DFT-HSE06 gives the Mg interstitial in Al7BN8 [Cm] a ZPL (h⁺ capture at q = +1) of 2.94 eV, a mean phonon energy ħω for hole capture at q = +1 of 88 meV and an emission linewidth at 300 K for hole capture by the +1 charge state of 0.78 eV.

r2SCAN with HSE06 band edges gives interstitial O in BaSr3O4 [Cmmm] (remark: further charges may be stable) a ZPL (h⁺ capture at q = -2) of 2.37 eV, a relaxation energy E_rel (hole capture, initial charge -2) of 1.24 eV, a mean phonon energy ħω for hole capture at q = -2 of 33 meV, a lower-bound Huang-Rhys factor for capture of a hole by the defect with charge -2 of 37.2, a classical NMP hole-capture barrier (initial charge state -2) of 0.25 eV and a free-to-bound emission peak (radiative hole capture, initial q = -2) of 1.12 eV.

r2SCAN with HSE06 band edges predicts that an Y antisite on the Cu site in Y3Cu3Sb4 [I-43d] (remark: further charges may be stable) has a ZPL (h⁺ capture at q = +1) of 0.48 eV, a relaxation energy E_rel (hole capture, initial charge +1) of 0.08 eV, a free-to-bound emission peak (radiative hole capture, initial q = +1) of 0.40 eV and an emission linewidth at 300 K for hole capture by the +1 charge state of 0.15 eV.

DFT-HSE06 gives Si-site Ag in beta-Si3N4 a ZPL (h⁺ capture at q = -3) of 3.26 eV, a relaxation energy E_rel (hole capture, initial charge -3) of 0.76 eV, a mean phonon energy ħω for hole capture at q = -3 of 84 meV, a lower-bound Huang-Rhys factor for capture of a hole by the defect with charge -3 of 9.0, a classical NMP hole-capture barrier (initial charge state -3) of 2.06 eV and a free-to-bound emission peak (radiative hole capture, initial q = -3) of 2.50 eV.

r2SCAN with HSE06 band edges predicts that W vacancy in Sr3W2O9 [C2/c] (remark: further charges may be stable) has a ZPL (h⁺ capture at q = -2) of 2.60 eV, a relaxation energy E_rel (hole capture, initial charge -2) of 1.26 eV, a mean phonon energy ħω for hole capture at q = -2 of 69 meV, a lower-bound Huang-Rhys factor for capture of a hole by the defect with charge -2 of 18.4, a classical NMP hole-capture barrier (initial charge state -2) of 0.36 eV and a free-to-bound emission peak (radiative hole capture, initial q = -2) of 1.34 eV.

r2SCAN with HSE06 band edges gives the H interstitial in scheelite LuNbO4 a ZPL (h⁺ capture at q = -1) of 3.81 eV, a relaxation energy E_rel (hole capture, initial charge -1) of 2.44 eV, a free-to-bound emission peak (radiative hole capture, initial q = -1) of 1.37 eV and an emission linewidth at 300 K for hole capture by the -1 charge state of 0.93 eV.

r2SCAN with HSE06 band edges gives Se-site N in OsSbSe [P2_1/c] (remark: further charges may be stable) a zero-phonon energy for electron capture at a centre of charge 0 of 1.07 eV, an E_rel (e⁻ capture at q = 0) of 0.28 eV, a mean energy of the phonons coupled to electron capture by a center of charge 0 of 47 meV, a lower bound on the Huang–Rhys factor S for electron capture in charge state 0 of 6.0, a classical nonradiative multiphonon (NMP) barrier for electron capture in charge state 0 of 0.56 eV and a PL peak position for radiative electron capture by the 0 charge state of 0.79 eV.

r2SCAN with HSE06 band edges gives the O self-interstitial in yavapaiite-type BaGe(PO4)2 (remark: further charges may be stable) a ZPL (h⁺ capture at q = -2) of 3.29 eV, a relaxation energy E_rel (hole capture, initial charge -2) of 1.12 eV, a mean phonon energy ħω for hole capture at q = -2 of 60 meV, a classical NMP hole-capture barrier (initial charge state -2) of 1.05 eV, a free-to-bound emission peak (radiative hole capture, initial q = -2) of 2.17 eV and an emission linewidth at 300 K for hole capture by the -2 charge state of 0.67 eV.

r2SCAN+rVV10 with HSE06 band edges gives an O monovacancy in Ta2W2O11 [R-3m] (Wyck. 18h, x/a = 0.16, y/b = 0.84, z/c = 0.08) (remark: further charges may be stable) a ZPL (h⁺ capture at q = 0) of 3.19 eV, a relaxation energy E_rel (hole capture, initial charge 0) of 1.27 eV, a mean phonon energy ħω for hole capture at q = 0 of 48 meV, a classical NMP hole-capture barrier (initial charge state 0) of 0.73 eV, a free-to-bound emission peak (radiative hole capture, initial q = 0) of 1.93 eV and an emission linewidth at 300 K for hole capture by the 0 charge state of 0.68 eV.

r2SCAN with HSE06 band edges predicts that an O monovacancy in high-pressure clinoenstatite (MgSiO3) [C2/c] (at (0.12, 0.27, 0.13), Wyckoff 8f) (remark: further charges may be stable) has a zero-phonon energy for electron capture at a centre of charge +2 of 3.68 eV, an E_rel (e⁻ capture at q = +2) of 3.16 eV, a mean energy of the phonons coupled to electron capture by a center of charge +2 of 21 meV, a lower bound on the Huang–Rhys factor S for electron capture in charge state +2 of 154.1 and a classical nonradiative multiphonon (NMP) barrier for electron capture in charge state +2 of 0.02 eV.

r2SCAN with HSE06 band edges gives F vacancy in SrAlF5 [P21/c] (site 4e at 0.22 0.61 0.85) a ZPL (h⁺ capture at q = 0) of 7.67 eV, a relaxation energy E_rel (hole capture, initial charge 0) of 2.51 eV, a mean phonon energy ħω for hole capture at q = 0 of 49 meV, a lower-bound Huang-Rhys factor for capture of a hole by the defect with charge 0 of 50.8, a classical NMP hole-capture barrier (initial charge state 0) of 2.66 eV and a free-to-bound emission peak (radiative hole capture, initial q = 0) of 5.16 eV.

r2SCAN with HSE06 band edges gives an O monovacancy in γ-TeO2 [P2_12_12_1] (position 4a, x/a = 0.23, y/b = 0.36, z/c = 0.54) (remark: further charges may be stable) a zero-phonon energy for electron capture at a centre of charge +2 of 2.15 eV, an E_rel (e⁻ capture at q = +2) of 1.49 eV, a mean energy of the phonons coupled to electron capture by a center of charge +2 of 21 meV, a lower bound on the Huang–Rhys factor S for electron capture in charge state +2 of 69.8 and a classical nonradiative multiphonon (NMP) barrier for electron capture in charge state +2 of 0.07 eV.

r2SCAN with HSE06 band edges gives Ga-site Ni in BaGa4O7 [Pmn2_1] (at (0.25, 0.19, 0.48) on the 4b Wyckoff position) a ZPL (h⁺ capture at q = -1) of 2.72 eV, a relaxation energy E_rel (hole capture, initial charge -1) of 1.15 eV, a mean phonon energy ħω for hole capture at q = -1 of 54 meV, a lower-bound Huang-Rhys factor for capture of a hole by the defect with charge -1 of 21.3, a classical NMP hole-capture barrier (initial charge state -1) of 0.53 eV and a free-to-bound emission peak (radiative hole capture, initial q = -1) of 1.57 eV.

r2SCAN with HSE06 band edges predicts that Sr-site Ho in Sr6TiO8 [Fm-3m] (remark: further charges may be stable) has a ZPL (h⁺ capture at q = 0) of 3.59 eV, a relaxation energy E_rel (hole capture, initial charge 0) of 1.18 eV, a mean phonon energy ħω for hole capture at q = 0 of 54 meV, a lower-bound Huang-Rhys factor for capture of a hole by the defect with charge 0 of 22.1, a classical NMP hole-capture barrier (initial charge state 0) of 1.22 eV and a free-to-bound emission peak (radiative hole capture, initial q = 0) of 2.40 eV.

r2SCAN with HSE06 band edges gives a S antisite on the Hg site in Mg2HgS3 [Fdd2] (remark: further charges may be stable) a zero-phonon energy for electron capture at a centre of charge +1 of 1.72 eV, an E_rel (e⁻ capture at q = +1) of 0.62 eV, a mean energy of the phonons coupled to electron capture by a center of charge +1 of 27 meV, a lower bound on the Huang–Rhys factor S for electron capture in charge state +1 of 22.9, a classical nonradiative multiphonon (NMP) barrier for electron capture in charge state +1 of 0.48 eV and a PL peak position for radiative electron capture by the +1 charge state of 1.09 eV.

r2SCAN with HSE06 band edges gives a N monovacancy in La5O2NS4 [C2/m] (remark: further charges may be stable) a zero-phonon energy for electron capture at a centre of charge +3 of 1.22 eV, an E_rel (e⁻ capture at q = +3) of 0.57 eV, a mean energy of the phonons coupled to electron capture by a center of charge +3 of 28 meV, a lower bound on the Huang–Rhys factor S for electron capture in charge state +3 of 20.7, a classical nonradiative multiphonon (NMP) barrier for electron capture in charge state +3 of 0.18 eV and a PL peak position for radiative electron capture by the +3 charge state of 0.65 eV.

r2SCAN with HSE06 band edges gives a Se antisite on the O site in Mg2OSe [Pmmn] a zero-phonon energy for electron capture at a centre of charge +1 of 3.06 eV, an E_rel (e⁻ capture at q = +1) of 0.84 eV, a mean energy of the phonons coupled to electron capture by a center of charge +1 of 33 meV, a lower bound on the Huang–Rhys factor S for electron capture in charge state +1 of 25.9, a classical nonradiative multiphonon (NMP) barrier for electron capture in charge state +1 of 1.46 eV and a PL peak position for radiative electron capture by the +1 charge state of 2.22 eV.

r2SCAN with HSE06 band edges gives V on Nb's site in CuNbS3 [Pnma] a ZPL (h⁺ capture at q = -1) of 0.73 eV, a relaxation energy E_rel (hole capture, initial charge -1) of 0.17 eV, a mean phonon energy ħω for hole capture at q = -1 of 34 meV, a lower-bound Huang-Rhys factor for capture of a hole by the defect with charge -1 of 5.0, a classical NMP hole-capture barrier (initial charge state -1) of 0.46 eV and a free-to-bound emission peak (radiative hole capture, initial q = -1) of 0.56 eV.

r2SCAN with HSE06 band edges gives Hf-site Au in baddeleyite-type HfO2 a ZPL (h⁺ capture at q = -2) of 3.26 eV, a relaxation energy E_rel (hole capture, initial charge -2) of 1.07 eV, a mean phonon energy ħω for hole capture at q = -2 of 61 meV, a lower-bound Huang-Rhys factor for capture of a hole by the defect with charge -2 of 17.6, a classical NMP hole-capture barrier (initial charge state -2) of 1.11 eV and a free-to-bound emission peak (radiative hole capture, initial q = -2) of 2.18 eV.

DFT-HSE06 predicts that O-site N in brownmillerite Ca2Al2O5 (Wyck. 8c, x/a = 0.14, y/b = 0.06, z/c = 0.48) has a zero-phonon energy for electron capture at a centre of charge 0 of 3.38 eV, an E_rel (e⁻ capture at q = 0) of 1.26 eV, a mean energy of the phonons coupled to electron capture by a center of charge 0 of 69 meV, a lower bound on the Huang–Rhys factor S for electron capture in charge state 0 of 18.2, a classical nonradiative multiphonon (NMP) barrier for electron capture in charge state 0 of 0.90 eV and a PL peak position for radiative electron capture by the 0 charge state of 2.12 eV.

r2SCAN with HSE06 band edges gives O-site Cl in tetragonal BaWO4 a ZPL (h⁺ capture at q = 0) of 4.00 eV, a relaxation energy E_rel (hole capture, initial charge 0) of 1.16 eV, a mean phonon energy ħω for hole capture at q = 0 of 62 meV, a lower-bound Huang-Rhys factor for capture of a hole by the defect with charge 0 of 18.8, a classical NMP hole-capture barrier (initial charge state 0) of 1.73 eV and a free-to-bound emission peak (radiative hole capture, initial q = 0) of 2.84 eV.

r2SCAN with HSE06 band edges gives a Mg monovacancy in Mg6TiO8 [Fm-3m] a zero-phonon energy for electron capture at a centre of charge -1 of 3.62 eV, an E_rel (e⁻ capture at q = -1) of 1.43 eV, a mean energy of the phonons coupled to electron capture by a center of charge -1 of 65 meV, a lower bound on the Huang–Rhys factor S for electron capture in charge state -1 of 21.8, a classical nonradiative multiphonon (NMP) barrier for electron capture in charge state -1 of 0.84 eV and a PL peak position for radiative electron capture by the -1 charge state of 2.19 eV.

r2SCAN with HSE06 band edges predicts that Cr on Y's site in RbYO2 [R-3m] has a zero-phonon energy for electron capture at a centre of charge +1 of 3.26 eV, an E_rel (e⁻ capture at q = +1) of 1.12 eV, a mean energy of the phonons coupled to electron capture by a center of charge +1 of 61 meV, a lower bound on the Huang–Rhys factor S for electron capture in charge state +1 of 18.4, a classical nonradiative multiphonon (NMP) barrier for electron capture in charge state +1 of 1.02 eV and a PL peak position for radiative electron capture by the +1 charge state of 2.14 eV.

r2SCAN+rVV10 with HSE06 band edges predicts that C on As's site in Li2Ba2SbAs [P-6m2] has a ZPL (h⁺ capture at q = -1) of 0.83 eV, a relaxation energy E_rel (hole capture, initial charge -1) of 0.36 eV, a mean phonon energy ħω for hole capture at q = -1 of 25 meV, a lower-bound Huang-Rhys factor for capture of a hole by the defect with charge -1 of 14.0, a classical NMP hole-capture barrier (initial charge state -1) of 0.16 eV and a free-to-bound emission peak (radiative hole capture, initial q = -1) of 0.47 eV.